Computed values

PBEsol run on Cu3Si (tricopper silicide) (space group P63/mmc, #194) finished: volume of the conventional unit cell (8 atoms) = 92.38 Å³
PBEsol run on ordered Cd0.8Zn0.2Se (space group I-4, #82) finished: volume of the conventional unit cell = 539.0 Å³, number of atoms in the cell = 20
PBE run on CsAlH4 (cesium alanate) (space group I-4m2, #119) finished: volume of the conventional unit cell (Z = 2) = 246.4 Å³
r²SCAN+rVV10 run on TaSn4S6Se4 (space group P3m1) finished: volume of the conventional unit cell = 353.9 Å³, number of formula units Z = 1